Computed values

BaCl₄F₂Si (I4/mmm)
functional: DFT (LDA)
cell volume V: 447.9 Å³
number of formula units Z: 2

C₄GaInMg₂Sc₂ (I4̄2m)
functional: rSCAN
cell volume V: 305.5 Å³
number of formula units Z: 2
volume per atom: 15.27 Å³

TaNbO5 (Cm)
functional: PBEsol+U
cell volume V: 193.7 Å³
number of atoms in the cell: 14

Au₆LuY (Pmm2)
functional: r²SCAN+SOC
cell volume V (8 atoms): 153.8 Å³
volume per atom: 19.23 Å³

BrSbSr₂ (P4/mmm)
functional: AM05
cell volume V: 140.6 Å³
number of formula units Z: 1
volume per atom: 35.16 Å³

AlCMo₂ (P6̄m2)
functional: SevenNet-l3i5 (machine-learned potential)
cell volume V (4 atoms): 53.62 Å³

SnSi5Ge6 (Pm)
functional: DFT-PBE
cell volume V (Z = 1): 278.8 Å³

YNi2Si2 (I4/mmm)
functional: DFT-PBE
cell volume V (Z = 2): 150.5 Å³